Calculated properties

TiAu2Al [P4/mmm]
functional: PBEsol+SOC
magnetic moment: 0.22 μB per atom

Ti2AsF [P4bm]
functional: r2SCAN+rVV10
ΔH_f: -1.75 eV per atom

ordered In0.5Al0.5N [Pca21]
functional: DFT (r2SCAN)
theoretical density: 5.57 g/cm³
cohesive energy E_c: 4.73 eV per atom

TiV2 [I4/mmm], (110)-oriented surface
functional: DFT (r2SCAN)
surface energy per unit area: 2.28 J/m^2

C5H11N3S [P21/c]
functional: r2SCAN+rVV10
density-of-states mass of conduction electrons: 2.5 mₑ
effective DOS N_c (T = 300 K): 9.9e+19 cm⁻³
splitting between the lowest and second-lowest conduction bands: 0.17 eV
hole effective mass: 4.7 mₑ
m_dh*: 6.4 mₑ
valence band effective density of states N_v at 300 K: 4.1e+20 cm⁻³

LaMnGaO5 [Pbam]
functional: r2SCAN+U
remark: without LO-TO splitting
highest-frequency Γ mode without LO–TO splitting: 697 cm^-1

Sc2Au4Zn3 [C2/m]
functional: DFT (r2SCAN)
ΔH_f: -0.55 eV per atom

AgZn5 [Cmmm]
functional: hybrid DFT (HSE06)
near-Fermi-level density of states (DOS, window half-width ≈ 0.2 eV): 0.274 states/eV per atom

NaSr2CmTi4O12 [P-42m]
functional: DFT (r2SCAN)
cohesive energy E_c: 6.40 eV per atom
theoretical density: 5.92 g/cm³
total moment μ_tot: 7 μB per formula unit
formation energy per atom including spin-orbit coupling: -3.329 eV per atom

CoAuS2 [P63/mmc], holes
functional: HSE06+SOC
thermoelectric power at 300 K and a carrier density of 1e+18 cm⁻³: 433 uV/K
thermoelectric power at 300 K and a carrier density of 1e+19 cm⁻³: 243 uV/K

Ba5Sr4Mg [P4/mmm], (101) surface, 17.2 Å film
functional: DFT-PBEsol
work function: 2.45 eV

La8SiAs3Te4 [R-3m]
functional: r2SCAN+rVV10
imaginary part of the dielectric constant due to interband transitions at 3 eV: 6.9
imaginary part of the dielectric constant due to interband transitions at 5 eV: 8.9

HfSn3S7Se [R3m], neutral native Sn interstitial (Sn_i), pure-element reservoirs, 24-atom supercell
functional: DFT-PBEsol
defect formation enthalpy ΔH_f: -0.63 eV

ordered Sr0.75Ca0.25O [Cmmm], vacant Ca site (VCa)
functional: r2SCAN with HSE06 band edges
(−1/−2) defect level above the top of the valence band: 1.46 eV
(−1/−2) defect level below the bottom of the conduction band: 3.36 eV

CuAlGeSe4 [I-4], conduction-band electrons
functional: HSE06+SOC
thermoelectric power at 900 K and a carrier density of 1e+18 cm⁻³: -652 uV/K
thermoelectric power at 900 K and a carrier density of 1e+19 cm⁻³: -454 uV/K
thermoelectric power at 900 K and a carrier density of 1e+20 cm⁻³: -263 uV/K
thermoelectric power at 900 K and a carrier density of 1e+21 cm⁻³: -108 uV/K

B_Si at the TiSi(001)/Si(111) interface, areal density 1.95 × 10¹⁴ cm⁻²
functional: hybrid DFT (HSE06)
remark: another sort of site lies lower; the contact is strongly strained; a lone dopant may differ; an idealized interface; the same calculation in r2SCAN failed its lab check
relative energy E_rel on an interior Si lattice site (main interface site taken as zero): 0.87 eV
energy for Si-site substitution in the third atomic layer of Si with respect to the main interfacial site: 0.38 eV
energy difference ΔE (substitutional site in the 2nd Si atomic plane minus main interfacial site): 0.00 eV
E(Si site, 1st atomic layer of Si) − E(main interface site): 0.13 eV
energy change on moving the impurity from the main interface site to the Si site in the bulk of TiSi: 0.74 eV